Simulation summary

r2SCAN+rVV10 predicts that Zr3Bi2Sb in Cmcm has a shear modulus of 59.4 GPa, a Young's modulus of 148 GPa, a Poisson ratio of 0.25, a density of 9.20 g/cm³, a hydrostatic bulk modulus of 96.4 GPa and a universal anisotropy index of 0.60.

r2SCAN+rVV10 gives monoclinic Ba2CaAl2P4 in C2/m a shear modulus of 32.4 GPa, a Young's modulus of 80.6 GPa, a Poisson ratio of 0.24, a density of 3.67 g/cm³, a hydrostatic bulk modulus of 51.9 GPa and a universal anisotropy index of 0.31.

r2SCAN gives hexagonal Ti2Fe3Ge in P63/mmc a shear modulus of 97.0 GPa, a Young's modulus of 239 GPa, a Poisson ratio of 0.23, a density of 6.93 g/cm³, a hydrostatic bulk modulus of 148 GPa and a universal anisotropy index of 0.38.

r2SCAN predicts that monoclinic Rb4U3O8(AsO4)2 in P21/m has a shear modulus of 24.7 GPa, a Young's modulus of 62.1 GPa, a Poisson ratio of 0.26, a density of 5.58 g/cm³, a hydrostatic bulk modulus of 39.3 GPa and a universal anisotropy index of 1.4.

r2SCAN gives BaGaAsF in P4/nmm a shear modulus of 15.4 GPa, a Young's modulus of 41.5 GPa, a Poisson ratio of 0.35, a density of 5.56 g/cm³, a hydrostatic bulk modulus of 44.7 GPa and a universal anisotropy index of 1.5.

r2SCAN gives cubic HfCdZn4 in F-43m (treated as non-magnetic) a shear modulus of 22.8 GPa and a Young's modulus of 63.4 GPa.

r2SCAN+rVV10 gives Cu6V2SeS7 in R3m a shear modulus of 28 GPa and a Young's modulus of 71 GPa.

r2SCAN+U predicts that trigonal KY2CuO4 in P-3m1 has a shear modulus of 41 GPa and a Young's modulus of 109 GPa.